DFT results

[r2SCAN] La₂Pd₅Ge₂ in No. 123: energy above hull (E_hull) = 27 meV/atom, energy of cohesion = 4.86 eV per atom, Fermi-level density of states = 0.46 per eV per atom, γ_band = 9.72 mJ/(mol K²), volumetric mass density = 9.21 g/cm3
[r2SCAN] NiPdSe₃ in No. 11: energy above hull (E_hull) = 124 meV/atom, energy of cohesion = 3.50 eV per atom, Fermi-level density of states = 0.41 per eV per atom, γ_band = 4.80 mJ/(mol K²), volumetric mass density = 6.47 g/cm3
[r2SCAN] CaMgPdGa₂ in No. 44: energy above hull (E_hull) = 81 meV/atom, energy of cohesion = 3.28 eV per atom, Fermi-level density of states = 0.54 per eV per atom, γ_band = 6.40 mJ/(mol K²), volumetric mass density = 5.10 g/cm3
[r2SCAN] Ni8B2As in C2/m: energy above hull (E_hull) = 73 meV/atom, energy of cohesion = 4.94 eV per atom, Fermi-level density of states = 0.61 per eV per atom, γ_band = 15.7 mJ/(mol K²), volumetric mass density = 8.56 g/cm3
[r2SCAN] Y₃RhIr₂In₃ in No. 189: energy above hull (E_hull) = 0.0 meV/atom, energy of cohesion = 5.19 eV per atom, Fermi-level density of states = 0.61 per eV per atom, γ_band = 12.96 mJ/(mol K²), volumetric mass density = 9.59 g/cm3, formation energy per atom including spin-orbit coupling = -0.816 eV per atom
[r2SCAN] Y₂AuSn in No. 11: energy above hull (E_hull) = 25 meV/atom, energy of cohesion = 4.63 eV per atom, Fermi-level density of states = 0.77 per eV per atom, γ_band = 7.28 mJ/(mol K²), volumetric mass density = 7.87 g/cm3, formation energy per atom including spin-orbit coupling = -0.922 eV per atom
[r2SCAN] PdPtZnGa in No. 216: energy above hull (E_hull) = 47 meV/atom, energy of cohesion = 4.13 eV per atom, Fermi-level density of states = 0.36 per eV per atom, γ_band = 3.44 mJ/(mol K²), volumetric mass density = 12.68 g/cm3, formation energy per atom including spin-orbit coupling = -0.589 eV per atom
[r2SCAN] Ca₂MgPt₄Sn₃ in No. 115: energy above hull (E_hull) = 74 meV/atom, energy of cohesion = 4.67 eV per atom, Fermi-level density of states = 0.51 per eV per atom, γ_band = 12.0 mJ/(mol K²), volumetric mass density = 9.45 g/cm3, formation energy per atom including spin-orbit coupling = -0.800 eV per atom
[r2SCAN] KAg₂IrF₈ in No. 10: energy above hull (E_hull) = 51 meV/atom, energy of cohesion = 3.49 eV per atom, Fermi-level density of states = 0.13 per eV per atom, γ_band = 3.7 mJ/(mol K²), volumetric mass density = 5.57 g/cm3, formation energy per atom including spin-orbit coupling = -1.775 eV per atom
[r2SCAN] Y4Fe7Ge6 in Im-3m: energy above hull (E_hull) = 205 meV/atom, energy of cohesion = 4.56 eV per atom, Fermi-level density of states = 0.57 per eV per atom, γ_band = 22.8 mJ/(mol K²), volumetric mass density = 6.77 g/cm3
[r2SCAN] LaMg₄Ga₂ in No. 136: energy above hull (E_hull) = 37 meV/atom, energy of cohesion = 2.69 eV per atom, Fermi-level density of states = 0.53 per eV per atom, γ_band = 8.75 mJ/(mol K²), volumetric mass density = 3.91 g/cm3
[r²SCAN+rVV10] SrAt₃ in No. 11: energy above hull (E_hull) = 0.0 meV/atom, Fermi-level density of states = 0.11 per eV per atom, γ_band = 1.04 mJ/(mol K²), volumetric mass density = 6.90 g/cm3, formation energy per atom including spin-orbit coupling = -1.153 eV per atom